{"compound": "MgSc3N", "space_group": "Pm-3m", "method": "PBEsol with the coupling to phonons", "Sommerfeld coefficient γ [mJ/(mol K²)]": 28.08}